Simulation summary

double perovskite LiNd2IrO6
functional: r2SCAN and HSE06
electronic contribution to the dielectric constant: 5.20
ionic dielectric constant ε_ion: 13.7
index of refraction (n): 2.28
birefringence: 0.135
reflectivity below the band gap: 0.152
electronic polarizability α_e: 16.8 Å³ per formula unit

Rb2Sr(CO3)2 (R-3m)
functional: DFT (r2SCAN)
Rb 4p PDOS per atom integrated over occupied states: 6.0
centre of gravity of the occupied Rb 4p states with respect to the top of the valence band: -9.50 eV
C 2p PDOS per atom integrated over occupied states: 1.4
centre of gravity of the occupied C 2p states with respect to the top of the valence band: -5.83 eV
O 2p PDOS per atom integrated over occupied states: 4.9
centre of gravity of the occupied O 2p states with respect to the top of the valence band: -2.98 eV

Mg2Ir3Sn (Cmmm)
functional: DFT (r2SCAN)
average Bader volume per Mg atom: 4.9 Å³
average Bader volume per Ir atom: 23.0 Å³
average Bader volume per Sn atom: 13.7 Å³

Ge(TeO3)2 (P21/c), Te self-interstitial (Te(i)), under the most favorable growth conditions for the defect
functional: r2SCAN with HSE06 band edges
remark: further charges may be stable
defect formation energy with E_F halfway between the VBM and CBM: 2.76 eV